Formula & Symmetry & Functional & Result \\
\hline
Ce$_{2}$GeNbN$_{5}$ & No. 36 & DFT-r2SCAN & N_5d(E$_{F}$) of Ce in states/(eV·Ce atom) 0.11; N_4f(E$_{F}$) of Ce in states/(eV·Ce atom) 1.63; N_4s(E$_{F}$) of Ge in states/(eV·Ge atom) 0.006; N_4p(E$_{F}$) of Ge in states/(eV·Ge atom) 0.012; N_4d(E$_{F}$) of Nb in states/(eV·Nb atom) 0.45; N_2p(E$_{F}$) of N in states/(eV·N atom) 0.042 \\
MgVCoRu & F-43m & DFT-r2SCAN & bulk modulus B$_{0}$ 165 GPa \\